Computed values

Within r2SCAN, YPtCuSi2 (space group I-4m2) is found to have an elastic constant (C11) of 230 GPa, an elastic constant (C12) of 72.1 GPa, an elastic constant (C13) of 116 GPa, an elastic constant (C33) of 252 GPa, an elastic constant (C44) of 82.5 GPa and an elastic constant (C66) of 52.0 GPa.
Within r²SCAN+rVV10, I4/mmm Pt2Si(101) on Ibam Ba2ZnBi2(110) is found to have a shortest distance across of 2.74 Å and an interface dipole of 2.77 eV.
Within r2SCAN, Ca3Rh3Zn8 (space group Immm) is found to have a states at the Fermi level of 0.39 per eV per atom.
Ba2Au3Ga4Sn (space group P-4m2) was studied in r2SCAN, where its interband ε2 (3 eV) equals 12 and its interband ε2 (5 eV) equals 5.8.
CaSbS2I (space group C2/m) was studied in r²SCAN+rVV10, where its mean Bader basin volume (Ca) equals 13.8 Å³, its mean Bader basin volume (Sb) equals 23.0 Å³, its mean Bader basin volume (S) equals 29.7 Å³ and its mean Bader basin volume (I) equals 45.4 Å³.
La(001) on Sn-ended SrSnO3(010) (orthorhombic perovskite structure) was studied in r²SCAN+rVV10 (remark: the interface didn't stay intact; this method failed its lab check), where its work of separation equals 4.73 J/m², its work of adhesion (at most twice the metal's surface energy) equals 1.68 J/m² and its contact angle equals 0 degrees.
Within HSE06, Ag2HgSiS4 (space group Pmn2_1) is found to have a computed least direct gap of 1.66 eV, a computed band gap with spin-orbit coupling of 1.65 eV and a computed least direct gap with spin-orbit coupling of 1.65 eV.
SrAu4Zn6 (space group P-6m2) was studied in r2SCAN, where its absorption of a small sphere in water (400 to 700 nm) equals 16 μm²/μm³ and its absorption of a small sphere in water (700 to 1350 nm) equals 2.3 μm²/μm³.